First-principles data

With MACE-MPA-0 (machine-learned potential), we obtain for Ir3Ag (space group Cmmm) a cell volume V of 119.1 Å³ and a number of formula units Z of 2. With vdW-DF2, we obtain for Ta4Pd5Pt (space group Cmmm) a unit cell volume of 351.9 Å³, a number of atoms in the cell of 20 and a volume per atom of 17.60 Å³. Calculations on CrCo3 (space group R-3m) with GGA-PBE yield a cell volume (hexagonal axes) of 131.1 Å³ and a number of atoms in the cell of 12. Calculations on AuAgSn (space group Imm2) with r²SCAN yield a cell volume V of 130.1 Å³ and a number of formula units Z of 2.